First-principles data

compound, symmetry, system, observed, functional, remark, result
Cs2RbCd2Cl7, I4/mmm, -, -, r2SCAN+rVV10, -, closest Cd–Cl contact distance 2.57 Å; closest Cs–Cl contact distance 3.44 Å; closest Rb–Cl contact distance 3.59 Å
Na4ZnBr6, Cc, -, -, r2SCAN+rVV10, -, occupation n_3d per Zn atom 10; mean energy of the filled zinc 3d states measured from the valence band edge -5.24 eV; occupation n_4p per Br atom 5.7; mean energy of the filled bromine 4p states measured from the valence band edge -1.01 eV
Ag5Hg4P8Cl5, C2/m, -, -, r2SCAN, -, elastic tensor component C44 11.6 GPa; elastic tensor component C55 14.1 GPa; elastic tensor component C66 34.9 GPa; elastic tensor component C15 -3.2 GPa; elastic tensor component C25 2.4 GPa; elastic tensor component C35 2.2 GPa
rock salt PbTe, -, -, "smallest direct gap 0.32 eV (rocksalt, 300 K), band gap 0.31 eV (rock salt, 300 K)", HSE06, -, calculated smallest direct gap 1.15 eV; calculated band gap in the presence of spin-orbit coupling 0.19 eV
Bi2Ta3S6, P63/mcm, -, -, linear response in r2SCAN, -, λ 0.55
HgWO4, C2/c, "(110) surface, ending in half a plane of Hg over O, from the bulk band edges", -, r2SCAN, -, E_vac − E_VBM 7.33 eV
Y2CoNi4Si3, P-4m2, -, -, PET-OMat-S (machine-learned potential), -, formation energy -0.69 eV atom⁻¹
Ca3Co4Ga2, C2/m, -, -, r2SCAN+SOC, -, μ₀M_spin 0.29 T
CuAu-ordered In0.5Ga0.5Sb, -, -, -, r2SCAN+rVV10, without LO-TO splitting, highest Γ-point phonon frequency 208 1/cm
La3Sn4, Cmcm, -, -, r2SCAN, -, DOS at the Fermi level 0.40 per eV per atom
NaNdO2, I41/amd, -, -, HSE06, 4f levels left out, calculated smallest direct gap 4.97 eV
Ba3Nb2SnO9, P-3m1, +2% biaxial strain in the (10-10) plane, -, SevenNet-0 (machine-learned potential), doubtful: this method may have relaxed the cell to another structure than the given one, elastic strain energy -10.36 meV atom⁻¹; avg. in-plane stress (+ = tension) -1.395 GPa
GdHIF, R-3m, -, -, HSE06, -, calculated E_gap 4.37 eV
Sc2PbSnO6, R3, +2% biaxial strain in the (0001) plane, -, HSE06, -, calculated E_gap 3.43 eV
Cu9Co8Se16, I-42m, "double counting: fixed, bands: pbesol, kelvin: 600", -, PBEsol+DMFT at 600 K with a fixed double counting, -, "proportion of states on the magnetic ions at the poorer edge of the DMFT band gap, defined as 0 if the gap is absent or set by a broad band 0.00 %"
Ru2HfSi(110), Fm-3m, -, -, r2SCAN, -, γ_surf 2.40 J/m^2